compound & symmetry & system & functional & remark & result \\
\hline
triclinic C₁₂H₈Br₂AuN₄ & P1̄ & - & r2SCAN+D3(BJ) & - & a-axis lattice constant 7.193 Å; b 7.291 Å; unit-cell parameter c 7.962 Å; calculated density 2.779 g cm⁻³; mean nearest-neighbour (NN) spacing 1.287 Å; shortest H–X distance (X in the first shell) 1.081 Å \\
K2TiRuO6 & Fm-3m & - & HSE & - & atomic volume 11.5 Å3/atom \\
AlBr$_2$I & P$\bar{1}$ & at 2 gigapascals & rVV10 & - & lowest ω$_{opt}$(Γ) (< 0 if imaginary) 41.69 1/cm \\
C$_5$Si$_3$ & Amm2 & - & PET-OMAD-S (machine-learned potential) & - & lowest ω$_{opt}$(Γ) (< 0 if imaginary) 154.0 1/cm \\
4H-CSi & - & Zr at the Si position (ZrSi), 2a site, fractional coordinates 0, 0, 0, growth limit where the defect forms most readily & r2SCAN with HSE06 band edges & - & energy of formation for net charge 0 with the electron chemical potential at the VBM 3.26 eV; energy of formation for net charge -1 with the electron chemical potential at the VBM 6.83 eV \\
AlNb3(AsO4)6 & R3 & - & r²SCAN & - & electron effective mass in the ab plane 6.5 mₑ; effective mass of electrons along the crystallographic c axis 9.1 mₑ \\
CdHgSe$_2$Te$_4$Zn$_4$ & P2 & - & HISS & - & calculated band gap 1.03 eV \\
Zr2MnZn & P4/mmm & - & r²SCAN & - & EFG V$_{zz}$ (Zr) 2.67 ×10²¹ V/m²; asymmetry parameter η of the Zr EFG tensor 0.84; Zr NQCC (absolute value) 11.4 MHz; highest NQR transition frequency for Zr 3.08 MHz; EFG V$_{zz}$ (Mn) 1.82 ×10²¹ V/m²; asymmetry parameter η of the Mn EFG tensor 0.00 \\
Sr3Al3N5 & P-1 & holes & r2SCAN + SOC & - & 600 K Seebeck coefficient when doped to 1e+18 carriers per cubic centimeter 737 uV/K; 600 K Seebeck coefficient when doped to 1e+19 carriers per cubic centimeter 539 uV/K; 600 K Seebeck coefficient when doped to 1e+20 carriers per cubic centimeter 340 uV/K; 600 K Seebeck coefficient when doped to 1e+21 carriers per cubic centimeter 142 uV/K \\
CuSnGeTe3 & P21/m & - & r2SCAN+rVV10 & - & Fermi-level density of states g(E$_F$) in the presence of SOC 0.47 per eV per atom \\
ordered GeS$_{0.5}$Te$_{0.5}$ & Cm & - & GGA-PBEsol & - & atomic volume 22.8 Å3/atom \\
F$_6$IK & R$\bar{3}$ & - & HSE & - & calculated band gap 5.10 eV \\
ordered Ba$_{0.5}$Ca$_{0.5}$SO$_{4}$ & No. 164 & - & r²SCAN & - & atomic volume 15.9 Å3/atom \\
GaSc$_4$Zn$_3$(01$\bar{1}$5) & R$\bar{3}$m & - & r²SCAN & - & work function Φ 3.59 eV \\
Br$_2$Cl$_2$Cs$_2$Pb & I4/mmm & - & SevenNet-0 (machine-learned potential) & - & modulus of rigidity (Hill average) 3.36 GPa; Young's modulus (Voigt–Reuss–Hill average) 9.33 GPa; elastic stiffness c11 30.36 GPa; elastic stiffness c12 6.78 GPa; elastic stiffness c13 7.55 GPa; elastic stiffness c33 21.13 GPa \\
MgN$_2$Ti & Pmmn & - & PET-OMAD-S (machine-learned potential) & - & lowest ω$_{opt}$(Γ) (< 0 if imaginary) -151.0 1/cm \\
ordered In$_{0.5}$Ga$_{0.5}$As & I$\bar{4}$2d & CB electrons & HSE06 + SOC & - & 300 K Seebeck coefficient when doped to 1e+18 carriers per cubic centimeter -130 uV/K; 300 K Seebeck coefficient when doped to 1e+19 carriers per cubic centimeter -39 uV/K \\
Pt$_3$W & Pmmn & - & r²SCAN & - & plasma frequency 3.86 eV; Fermi velocity v$_F$ (rms) 3.81 ×10⁵ m/s; resistivity–mean free path product (ρλ) 14.0 ×10⁻¹⁶ Ω m²; ħω_p,min 2.12 eV; ħω_p (max) 5.46 eV; ρλ product along the best axis 6.98 ×10⁻¹⁶ Ω m² \\
F$_6$LiRbRu & P312 & - & r²SCAN & - & magnetic moment per atom 0.22 μB/atom \\
Zn(0001)/MgWO$_4$(010) & - & - & r2SCAN+rVV10 & this method failed a lab check: a work of adhesion's change between two substrates & W$_{sep}$ 0.43 J/m2; effective work of adhesion min(W$_{sep}$, 2γ_metal) 0.43 J/m2; angle of contact 105 degrees \\
La$_4$N$_2$SeTe$_2$ & C2/m & hole carriers & r2SCAN + SOC & The undoped crystal's own electrons and holes change the coefficient by 10 μV/K or more up to 10¹⁸ per cm³ at 900 K, and the second set's often at heavier doping and lower temperature too. Those values hang on the gap, and on giving electrons and holes the same relaxation time. r2SCAN usually makes a gap too narrow. HSE06 gives these bands a gap of 1.21 eV & maximum S²σ/τ at 300 K 6.0 ×10¹⁰ W/(m K² s); maximum S²σ/τ at 600 K 16 ×10¹⁰ W/(m K² s); maximum S²σ/τ at 900 K 26 ×10¹⁰ W/(m K² s) \\
B$_2$Ca$_3$Ir$_7$ & R$\bar{3}$m & - & r²SCAN & - & modulus of rigidity (G) 67.8 GPa; E 182 GPa; transverse contraction ratio 0.34; calculated density 13.1 g cm⁻³; bulk modulus under hydrostatic loading 196 GPa; elastic anisotropy (universal index) 0.73 \\
Bi$_2$Se$_3$ & C2/m & Se vacancy (VSe), site multiplicity 4, Wyckoff letter i, coordinates 0.43, 0, 0.14 & DD-RSH-CAM & further charges may be stable & (+2/+1) CTL above the VBM 0.80 eV; (+2/+1) CTL below the CBM 0.00 eV; (+1/0) CTL above the VBM 0.80 eV; donor ionization energy (+1/0) 0.00 eV \\
CuAu6Zn3 & P21/m & - & r²SCAN & - & d$_{NN}$(Cu–Au) 2.64 Å; d$_{NN}$(Au–Zn) 2.67 Å \\
AgRh$_2$Zr & P4/mmm & - & r²SCAN & - & ⟨ε$_2$^inter⟩ (800–2500 nm) 21 \\
AgCaMg$_{11}$ & C2/m & - & r²SCAN & - & modulus of rigidity (G) 24.5 GPa; E 61.1 GPa; transverse contraction ratio 0.24; calculated density 2.27 g cm⁻³; bulk modulus under hydrostatic loading 39.9 GPa; elastic anisotropy (universal index) 0.28 \\
Cl$_6$CuFr$_2$Sc & Fm$\bar{3}$m & - & r2SCAN+rVV10 & - & electron density-of-states effective mass 22 mₑ; CB effective density of states at 300 K 2.6e+21 cm^-3; CB1–CB2 separation 0.00 eV; valence-band hole effective mass 2.8 mₑ; hole DOS mass m$_{dh}$ 15 mₑ; valence band effective density of states N$_v$ at 300 K 1.4e+21 cm^-3 \\
O$_4$VY & Cmcm & F at the O position (F$_\text{O}$), 8f (0, 0.26, 0.06) & r2SCAN with HSE06 band edges & further charges may be stable & zero-phonon line (ZPL) for hole capture at q = 0 3.48 eV; mean phonon energy of the q → q + 1 hole-capture transition with q = 0 79 meV; peak emission energy E$_{em}$ for hole capture at charge 0 (if radiative) 2.33 eV \\
AlGa$_4$InSb$_6$ & Cm & - & HSE & - & a-axis lattice constant 7.581 Å; b 13.13 Å; unit-cell parameter c 7.212 Å; calculated density 5.324 g cm⁻³; mean nearest-neighbour (NN) spacing 2.671 Å; angle between the a and c axes of the conventional cell 90.01 degrees \\
Ag$_2$BaSb$_2$ & P4/nmm & - & r2SCAN+rVV10 & - & ΔH$_f$ -0.58 eV/atom \\
Cl$_6$Cs$_2$InMn & R$\bar{3}$m & - & r2SCAN+U+rVV10 & - & average Cs Bader charge 0.88 e; average Mn Bader charge 1.44 e; average In Bader charge 1.28 e; average Cl Bader charge -0.75 e \\
Cd2GeP4 & Pnma & - & r2SCAN shifted to the HSE06 gap & - & static index of refraction (electronic only) 3.25; high-frequency relative permittivity 10.5; index of refraction n for 589 nm light 3.66; long-wavelength birefringence 0.154; 589 nm birefringence 0.590; absorption threshold for vertical transitions at α = 1 μm⁻¹ 1.65 eV \\